Simulation summary

Calculations on CaYAg2Ga4 in Amm2, no. 38 with PBEsol yield a lowest optical phonon at the zone centre (negative if imaginary) of 75.94 cm⁻¹, an electron-phonon coupling constant λ of 0.273 and an electrons' mean free path at 300 K of 10.64 nm. With r2SCAN+rVV10, we obtain for Y8CAs3Te4 in R-3m, no. 166 an interband ε2 (3 eV) of 6.8 and an interband ε2 (5 eV) of 11. With r2SCAN+rVV10, we obtain for Ca2PbCdCl8 in P2/m, no. 10 an energy above hull of 36 meV/atom, a cohesive energy of 3.70 eV/atom, a density of 3.43 g/cm³ and a formation energy with spin-orbit coupling of -2.064 eV/atom. Experimentally, CuFeO2 (delafossite, R-3m) has a density of 5.41 g/cm³ (natural mineral). With r2SCAN+U, we obtain for CuFeO2 in R-3, no. 148 a density of 4.09 g/cm³ and an energy above competing phases of 183 meV/atom. With PET-OMAD-S (machine-learned potential), we obtain for InGa2AlSb4 in I-4 a volume of 30.1 Å³ per atom. With r2SCAN, we obtain for LaRuGe in P4/nmm, no. 129 a formation energy of -0.75 eV per atom. Calculations on BaBiSbO6 in P312, no. 149 with r2SCAN yield a bulk modulus of 86 GPa. Calculations on the point defect V_Ag (q = 0) in Ag4CdGe2S7 in Cc, no. 9 (lattice site 4a (0.22 0.31 0.07), μ_Ag at the Ag-rich limit) with r2SCAN yield a formation energy of 0.93 eV. With PBEsol, we obtain for RbMgAs in P4/nmm, no. 129 (in the RbMgSb lattice) an electron effective mass of 0.10 electron masses. With r2SCAN, we obtain for Mn11Pd21 in P4/mmm, no. 123 a magnetic moment of 0.66 μB per atom. With r2SCAN+U, we obtain for BaMo(PO4)2 in P-1 a bulk modulus of 66 GPa. Calculations on the 193Ir Mössbauer spectrum of Ni2Ru2Ir in P21/m with r2SCAN yield an isomer shift against Ir metal (Ir) of 1.29 mm/s. Calculations on Sr2Au4Ge3As in P-4m2, no. 115 with r2SCAN yield a calculated band gap of 0.00 eV. Calculations on Ca4MgTe5 in R-3m, no. 166 (at a temperature of 300 K) with r2SCAN+rVV10 yield a lattice thermal conductivity of 3.8 W/(m K), an isotopically pure lattice thermal conductivity of 3.9 W/(m K), a lattice thermal conductivity in 100 nm grains of 2.7 W/(m K), a lattice thermal diffusivity of 2.9 mm²/s, an isochoric heat capacity of 1.30 MJ/(m³ K) and a heat capacity weighted anharmonic linewidth percent of frequency of 2.6. Calculations on cubic K2ReCl6 with r2SCAN+rVV10 shifted to the HSE06 gap yield an onset of direct absorption at 10 per μm of 3.29 eV, a direct absorption at 589 nm of 0.00 per μm and an efficiency of an ideal solar cell 0.5 μm thick by direct absorption of 1.3 %. With rVV10, we obtain for an isolated sheet of AsSeCl in P63mc, no. 186 (N = 2 layers) a cleavage energy of 0.47 J/m².